crystal & symmetry & functional & remark & result \\
\hline
Cu2TeBr6 & R-3 & r2SCAN+rVV10 & - & unit-cell volume (hexagonal axes) 748.2 Å³; number of formula units Z 3; volume per atom 27.71 Å³ \\
cesium selenide & P6₃/mmc & DFT-r2SCAN & - & unit-cell volume (Z = 2) 250.8 Å³ \\
vacancy-ordered double perovskite Cl₆Rb₂W & Fm3̄m & PET-OMAD-S (machine-learned potential) & - & unit-cell volume 954.5 Å³; number of formula units Z 4 \\
Ta2TiC3 & Immm & DFT-PBEsol & - & unit-cell volume 127.4 Å³; number of formula units Z 2 \\
tantalum pentoxide & Pmmn & SevenNet-l3i5 (machine-learned potential) & - & unit-cell volume 198.3 Å³; number of formula units Z 2; volume per atom 14.17 Å³ \\
Cu₇KS₄ & P1 & DFT-r2SCAN & - & unit-cell volume 195.1 Å³; number of formula units Z 1 \\
La₂O₅Te₂Zr₂ & I4/mmm & r2SCAN+rVV10 & - & unit-cell volume (22 atoms) 451.7 Å³ \\
Br₃RbSr & Pnma & DFT-PBE & - & unit-cell volume (Z = 4) 769.8 Å³ \\
zinc-blende aluminum arsenide & F4̄3m & vdW-DF2 & - & unit-cell volume 198.0 Å³; number of atoms in the cell 8; volume per atom 24.75 Å³ \\
CrIn₃O₆ & P1 & r2SCAN+U & - & unit-cell volume (40 atoms) 492.4 Å³ \\
CoLa₂Si & P2₁/m & DFT-r2SCAN & - & unit-cell volume 202.2 Å³; number of atoms in the cell 8 \\
Cl₂CuO₆ & P2₁ & r2SCAN+U & - & unit-cell volume 250.7 Å³; number of atoms in the cell 18 \\
cubic perovskite potassium chromium trifluoride & - & DFT-r2SCAN & - & unit-cell volume (Z = 1) 70.65 Å³ \\
Br₈FeK₆ & I4/mmm & r2SCAN+U+rVV10 & - & unit-cell volume (Z = 2) 1070 Å³ \\
AuCoS2 & P2/c & DFT-PBEsol & - & unit-cell volume 128.1 Å³; number of formula units Z 2 \\
SiSn & P-3m1 & DFT-PBEsol & - & unit-cell volume (12 atoms) 326.5 Å³ \\
spinel CdIn2O4 & Fd-3m & DFT-PBE & - & unit-cell volume 812.6 Å³; number of formula units Z 8 \\
TiRuAl2 & P4/mmm & PET-OMAD-S (machine-learned potential) & - & unit-cell volume 58.72 Å³; number of formula units Z 1 \\
Se₂Te & C2 & HSE06+D3 & - & unit-cell volume (Z = 2) 182.4 Å³; volume per atom 30.40 Å³ \\
Ge₂SSe₃ & Cm & PBEsol+D3(BJ) & - & unit-cell volume 298.9 Å³; number of formula units Z 2 \\
Al₁₀Fe₂Th & Cmcm & DFT-r2SCAN & - & unit-cell volume 816.9 Å³; number of atoms in the cell 52 \\
TaTi₃ & Imm2 & DFT-r2SCAN & - & unit-cell volume 140.5 Å³; number of formula units Z 2; volume per atom 17.56 Å³ \\
CoCuNiSn₂ & P3m1 & LAK & - & unit-cell volume (5 atoms) 81.76 Å³; volume per atom 16.35 Å³ \\
ordered Si₀.₅Ge₀.₅ & Ama2 & DFT-PBEsol & - & unit-cell volume (16 atoms) 343.1 Å³; volume per atom 21.44 Å³ \\
BeS₄SeZn₄ & Imm2 & DFT-PBEsol & - & unit-cell volume 374.5 Å³; number of atoms in the cell 20 \\
C₂VW & Pmm2 & DFT-r2SCAN & - & unit-cell volume 39.42 Å³; number of formula units Z 1; volume per atom 9.856 Å³ \\
Ru2CoPt4Al & P4/mmm & DFT-r2SCAN & not the ground state & unit-cell volume 113.8 Å³; number of atoms in the cell 8; volume per atom 14.23 Å³ \\
Ac₂PaRb₂Se₆ & C2/m & r2SCAN+rVV10 & - & unit-cell volume (Z = 2) 821.5 Å³; volume per atom 37.34 Å³ \\
CuGa₃P₂Se₂ & Fmm2 & r2SCAN+rVV10 & - & unit-cell volume 665.9 Å³; number of atoms in the cell 32 \\
AsAu₃KNa₂Sb & R3m & DFT (LDA) & - & unit-cell volume (hexagonal axes, Z = 3) 559.8 Å³ \\
cubic strontium titanate & - & BEEF-vdW & - & unit-cell volume (Z = 1) 61.55 Å³ \\
C₂PaY & R3̄m & DFT-HSE06 & - & unit-cell volume (hexagonal axes) 197.8 Å³; number of atoms in the cell 12; volume per atom 16.48 Å³ \\